Computed values

Calculations on NiAs-type barium oxide (+1% isotropic strain within the (10-10) plane) with vdW-DF2 yield a softest optical mode frequency at q = 0 (negative if unstable) of 70.79 1/cm.
Calculations on K3Sc2US6 (C2/m) with r2SCAN yield a magnitude of the spin contribution to the uranium magnetic moment in the presence of SOC of 2.33 Bohr magnetons.